DFT results

Zn2SnSiAs4 [I-42m], (110) surface, ending in half a plane of Zn over As by DFT-r2SCAN -> calculated energy gap at the surface 0.38 eV
RuLiF₆ [R-3], (0001) surface, top layer half a plane of Li, then 3 F by DFT-r2SCAN -> calculated energy gap at the surface 1.58 eV